DFT results

## Cr4Pd (Fmmm)
MACE-MPA-0 (machine-learned potential) results
unit cell volume (Z = 4): 253.9 Å³